Computed values

According to r2SCAN, trigonal GaAl₂As₃ (gallium aluminum arsenide) (P3m1) has a volume of the unit cell (6 atoms) of 137.1 Å³.

According to MS1, hexagonal BaMoSe₃ (barium molybdenum selenide) (P6₃/mmc) has a volume of the unit cell of 265.1 Å³, a number of atoms in the cell of 10 and a volume per atom of 26.51 Å³.

According to PBEsol, trigonal Sc₂AlGaW₂O₁₂ (P3̄) has a volume of the unit cell of 190.1 Å³ and a number of formula units Z of 1.

At the r2SCAN level, tetragonal Zr-Ru-Rh compound Zr₄RuRh (P4/mmm) shows a volume of the unit cell (Z = 1) of 114.9 Å³.

According to r2SCAN, monoclinic PbO₂ (lead(IV) oxide) (P2/m) has a volume of the unit cell of 423.9 Å³ and a number of atoms in the cell of 27.

According to r2SCAN, cubic Mg₆MnS₈ (magnesium manganese sulfide) (Fm3̄m) has a volume of the unit cell of 1100 Å³ and a number of formula units Z of 4.

At the r²SCAN+rVV10 level, LiTi2Te4 (R-3m) shows a volume of the unit cell (hexagonal axes) of 2284 Å³, a number of formula units Z of 12 and a volume per atom of 27.19 Å³.

At the SevenNet-0 (machine-learned potential) level, orthorhombic RuVO₄ (ruthenium vanadium oxide) (Cmmm) (remark: doubtful: it relaxed to a cell whose proportions differ from the given one's by over 8%) shows a volume of the unit cell (Z = 2) of 126.9 Å³.

At the PET-OMAD-S (machine-learned potential) level, alpha-titanium (P6₃/mmc) shows a volume of the unit cell of 33.42 Å³, a number of atoms in the cell of 2 and a volume per atom of 16.71 Å³.

According to r2SCAN, hexagonal ScMnGe (scandium manganese germanide) (P6̄2m) has a volume of the unit cell of 157.4 Å³ and a number of formula units Z of 3.

According to r²SCAN+D3(BJ), monoclinic C₄H₉NO₄Se (Pc) has a volume of the unit cell of 367.4 Å³, a number of atoms in the cell of 38 and a volume per atom of 9.669 Å³.

At the r2SCAN level, Ta5N6 (P6322) shows a volume of the unit cell of 241.8 Å³ and a number of atoms in the cell of 22.

At the r2SCAN level, hexagonal Mg₂HfCrC₂N₂ (P6₃/mmc) shows a volume of the unit cell of 170.4 Å³ and a number of atoms in the cell of 16.

According to PBEsol, Ni2In-type Cu₂In has a volume of the unit cell of 88.03 Å³ and a number of atoms in the cell of 6.

At the r2SCAN level, orthorhombic Ba₂Te₂Se₃S (Amm2) shows a volume of the unit cell (16 atoms) of 496.6 Å³ and a volume per atom of 31.04 Å³.

At the PBE+D3 level, cubic Ag-Pb compound AgPb₃ (Pm3̄m) shows a volume of the unit cell of 113.1 Å³ and a number of formula units Z of 1.

According to r²SCAN+U, Fe2OF3 (Cmcm) has a volume of the unit cell (24 atoms) of 277.7 Å³ and a volume per atom of 11.57 Å³.

According to r2SCAN, hexagonal NaLa₂PS₂ (P6₃/mmc) has a volume of the unit cell (Z = 2) of 322.8 Å³.

According to HSE06, monoclinic Si (elemental silicon) (P2₁/m) has a volume of the unit cell of 206.9 Å³ and a number of atoms in the cell of 10.

At the r2SCAN level, monoclinic RbAlBr₃ (rubidium aluminum bromide) (P2₁/c) shows a volume of the unit cell (20 atoms) of 750.8 Å³.

According to r2SCAN, cubic IrPSe (P2₁3) has a volume of the unit cell (12 atoms) of 198.1 Å³.

At the SevenNet-l3i5 (machine-learned potential) level, rhombohedral Sr-Pt compound Sr₂Pt (R3̄m) shows a volume of the unit cell (hexagonal axes, Z = 3) of 354.0 Å³.

According to PBEsol, hexagonal Ba₂PtCuSb₂ (barium platinum copper antimonide) (P6̄m2) has a volume of the unit cell (Z = 1) of 171.3 Å³ and a volume per atom of 28.56 Å³.

At the SevenNet-0 (machine-learned potential) level, orthorhombic CsTiOSe (Pmm2) shows a volume of the unit cell (Z = 1) of 110.4 Å³ and a volume per atom of 27.59 Å³.

At the r²SCAN+D3(BJ) level, tetragonal SrPbBr₄ (strontium lead bromide) (P4/nmm) shows a volume of the unit cell (12 atoms) of 383.2 Å³.

According to PBEsol, cubic Y-Al compound YAl (Pm3̄m) has a volume of the unit cell of 45.23 Å³ and a number of atoms in the cell of 2.

At the r2SCAN level, rhombohedral Na₃Rh₃TiS₈ (sodium rhodium titanium sulfide) (R3̄m) shows a volume of the unit cell (hexagonal axes, Z = 3) of 846.9 Å³.

At the r2SCAN level, tetragonal NH₄In₂Br₃ (P4̄2m) shows a volume of the unit cell of 191.0 Å³ and a number of atoms in the cell of 10.

According to r2SCAN, orthorhombic Cs₂TlCl₃ (cesium thallium chloride) (Immm) has a volume of the unit cell of 472.7 Å³ and a number of atoms in the cell of 12.

At the r2SCAN level, orthorhombic Y₄C₅ (yttrium carbide) (Pbam) shows a volume of the unit cell of 289.6 Å³ and a number of formula units Z of 2.

According to rev-vdW-DF2, cubic Ta-Nb-W compound TaNbW₂ (F4̄3m) has a volume of the unit cell of 267.5 Å³, a number of formula units Z of 4 and a volume per atom of 16.72 Å³.

At the PBEsol level, CrIr3 (Pm-3m) shows a volume of the unit cell (Z = 1) of 53.86 Å³ and a volume per atom of 13.46 Å³.